First-principles data

* WMoTe4 (P-6m2): DFT-HSE06 valence band complexity factor Nv*K* from HSE06 0.90, hole density-of-states effective mass (HSE06) 0.58 m₀, minimum effective mass of holes over all directions at the HSE06 level 0.52 m₀, HSE06 hole effective mass along the heaviest direction 0.90 m₀, smallest HSE06-calculated vertical energy distance from the hole band to the next band near the VB edge 0.19 eV, assured hole complexity factor calculated with the HSE06 hybrid functional 0.9